Simulation summary

Ga2TeSe2 (I41md) was studied in r2SCAN+rVV10 and r2SCAN, where its electron polaron coupling constant α equals 0.630, its E_b (electron polaron) equals 16 meV, its electron polaron mass equals 0.42 m₀, its Fröhlich electron-phonon coupling parameter for holes equals 0.950, its hole polaron stabilization energy equals 24 meV and its m* (hole polaron) equals 1.3 m₀.